First-principles data

ErW7Ir2 [P4/mmm] was studied in r²SCAN, where its unit-cell volume (Z = 1) equals 165.9 Å³.

Within SevenNet-l3i5 (machine-learned potential), tetragonal BiGa2Se4 [P4/nnc, No. 126] is found to have a unit-cell volume (Z = 4) of 811.2 Å³ and a volume per atom of 28.97 Å³.

Ga2Al3As5 [I-4m2] was studied in PET-OMat-S+D3(BJ) (machine-learned potential), where its unit-cell volume equals 456.8 Å³, its number of formula units Z equals 2 and its volume per atom equals 22.84 Å³.

triclinic C12H18N2O4 [P-1, No. 2] was studied in r²SCAN+rVV10, where its unit-cell volume equals 587.5 Å³ and its number of atoms in the cell equals 72.

triclinic Zn2Cr5P6O24 [P-1, No. 2] was studied in r²SCAN+U, where its unit-cell volume (Z = 1) equals 403.7 Å³.

Within r²SCAN, orthorhombic CdZnPt8Mg6 [Cmmm, No. 65] is found to have a unit-cell volume of 495.9 Å³ and a number of formula units Z of 2.

Within PBEsol, ferroelectric Sn2P2S6 is found to have a unit-cell volume of 444.6 Å³ and a number of formula units Z of 2.

Within PET-OMat-S (machine-learned potential), orthorhombic Au3CuEu2Si4 [C222, No. 21] is found to have a unit-cell volume of 377.2 Å³ and a number of atoms in the cell of 20.

Within HSE06, rhombohedral Co4AsP3SeS3 [R3, No. 146] is found to have a unit-cell volume (hexagonal axes) of 493.4 Å³, a number of formula units Z of 3 and a volume per atom of 13.70 Å³.

monoclinic NaH4BO4 [P2_1/c, No. 14] was studied in PBE+D3(BJ), where its unit-cell volume (40 atoms) equals 342.5 Å³ and its volume per atom equals 8.562 Å³.

Within PET-OMAD-S (machine-learned potential), tetragonal PbZnP2 [I-42d, No. 122] is found to have a unit-cell volume of 375.6 Å³ and a number of formula units Z of 4.

tetragonal AuCuRb2Cl6 [I4/mmm, No. 139] was studied in PET-OMat-S (machine-learned potential), where its unit-cell volume equals 571.3 Å³, its number of atoms in the cell equals 20 and its volume per atom equals 28.57 Å³.

Within PBEsol, rhombohedral Cu3Pt [R-3m, No. 166] is found to have a unit-cell volume (hexagonal axes, 12 atoms) of 150.5 Å³ and a volume per atom of 12.54 Å³.

Within r²SCAN, cubic TiS2 is found to have a unit-cell volume (48 atoms) of 943.9 Å³.

Within SevenNet-l3i5+D3(BJ) (machine-learned potential), monoclinic Sn2S3Se [Cm, No. 8] is found to have a unit-cell volume of 282.9 Å³, a number of formula units Z of 2 and a volume per atom of 23.57 Å³.

tetragonal Mn3Nb2Ti [P4/mmm, No. 123] was studied in PET-OMat-S (machine-learned potential), where its unit-cell volume (Z = 1) equals 84.39 Å³.

CaNiGeH [P4/nmm] was studied in PBEsol, where its unit-cell volume (Z = 2) equals 117.8 Å³.

ferroelectric LiNbO3 [R3c] was studied in PBE, where its unit-cell volume (hexagonal axes) equals 329.4 Å³ and its number of atoms in the cell equals 30.

Within PBEsol, Au2CaSiSe2Te2 [C2] is found to have a unit-cell volume of 412.3 Å³, a number of formula units Z of 2 and a volume per atom of 25.77 Å³.

full-Heusler FeCo2Si was studied in SevenNet-0 (machine-learned potential), where its unit-cell volume (Z = 4) equals 178.6 Å³.

Na2Cu2ZrO4 [C2/m] was studied in PBEsol, where its unit-cell volume (18 atoms) equals 231.0 Å³.

Within r²SCAN, orthorhombic Ru3MoTi2Si3 [Amm2, No. 38] is found to have a unit-cell volume of 254.6 Å³ and a number of formula units Z of 2.

Within r²SCAN+rVV10, C13H15Cl4NO4 [P21] is found to have a unit-cell volume (Z = 2) of 797.7 Å³.

Within r²SCAN, cubic InZnAgPd [F-43m, No. 216] is found to have a unit-cell volume (Z = 4) of 265.4 Å³ and a volume per atom of 16.59 Å³.